{"formula": "Al2Ge2O7", "sg": "C2/c", "xc": "r2SCAN meta-GGA", "STH level depth [eV]": 2.94, "self-trapping energy of the hole polaron [eV]": 1.00, "O-site self-trapped hole (STH) level above the valence band edge [eV]": 2.94}
{"formula": "La3In5O12", "sg": "Ia-3d", "xc": "r2SCAN meta-GGA", "STH level depth [eV]": 1.68, "self-trapping energy of the hole polaron [eV]": 0.436}